SiGe(110) [F-43m]/LiO(11-20) [P6_3/mmc] junction by r²SCAN+rVV10 → work of separation 3.17 J/m², shortest distance across 1.66 Å, interface dipole 2.47 eV